Crystal	Space group	System	Method	Remark	Result
SnIn₂ZnP₄	I4̄2m	substitutional B on the P site	r2SCAN, against HSE06's band edges	-	acceptor transition level relative to the valence band maximum 0.48 eV; depth of the deepest CTL from the closest band edge 0.61 eV; defect luminescence band maximum 0.65 eV; classical capture barrier 0.55 eV
K₂CuFeC₆N₆	C2/m	-	r2SCAN	-	C 2p electron count per atom (filled states) 2.5; VBM-referenced center of mass of the occupied C 2p partial DOS -3.97 eV; N 2p electron count per atom (filled states) 3.8; VBM-referenced center of mass of the occupied N 2p partial DOS -3.77 eV
NaUF6	Fm-3m	-	r2SCAN+U	-	principal EFG component V_zz at the Na site 0.00 ×10²¹ V/m²; principal EFG component V_zz at the U site 0.00 ×10²¹ V/m²; principal EFG component V_zz at the F site 4.56 ×10²¹ V/m²; F-site field-gradient asymmetry parameter 0.00
Ti₃Mg₄O₁₀	Pbca	-	Boltzmann equation in r2SCAN	-	wave-like tunneling fraction of the lattice thermal conductivity at 300 K from the Boltzmann transport equation with r2SCAN 48.06 %; r2SCAN average phonon linewidth-to-frequency ratio at 300 K 4.0 %
amorphous Fe₅₄Co₂₈Hf₁₈	-	-	r2SCAN	a learned potential made the glass	mass density (ρ) 9.86 g/cm3
Ba₂NaO₆Br	Fm3̄m	-	WC	doubtful: it includes the strain energy of another functional's geometry	enthalpy of formation -1.5 eV/atom
Cr₄Ti₂Si₅	Ibam	-	r2SCAN	-	titanium 3d density of states at the Fermi energy per eV per titanium atom 0.77; chromium 3d density of states at the Fermi energy per eV per chromium atom 0.98; silicon 3p density of states at the Fermi energy per eV per silicon atom 0.073
Ni₅Pt₄	I4/mmm	(100) slab, t_film = 3.9 Å	HSEsol	-	calculated energy gap 0.0 eV
ZnCd₄S₅	R3m	substitutional N on the S site, on the 3a site, fractional coordinates 0, 0, 0.65	r2SCAN with HSE06 band edges	-	charge-state transition level (-/0) referenced to the VBM 0.73 eV; charge-state transition level (-/0) under the CBM 1.47 eV
CaMo₃B₄O₁₂	C2	-	HSE06	-	calculated smallest direct band-gap energy E_g,dir 0.91 eV
Ta0.75Nb1.25O5	C2/c	random alloy	r2SCAN	-	enthalpy of formation -3.0 eV/atom
In₂MoO₁₀Te₂	P2₁/c	substitutional Sn on the In site, 4e (0.18, 0.74, 0.13), under optimal growth conditions for forming this defect	r2SCAN+rVV10 with HSE06 band edges	-	energy of formation for net charge +1 with the electron chemical potential at the VBM -1.78 eV; energy of formation for net charge 0 with the electron chemical potential at the VBM 1.16 eV; energy of formation for net charge -1 with the electron chemical potential at the VBM 4.88 eV